DFT results

Al4Y2Ba6O15 (P2/c, no. 13) by HSE06 => calculated lowest direct bandgap 5.55 eV
Mo3WO12 (P4) by GGA-PBEsol (remark: doubtful: the cell and its end members may not have kept one structure) => enthalpy of mixing ΔH_mix from the P4/ncc end members WO3 and MoO3 2.754 meV atom⁻¹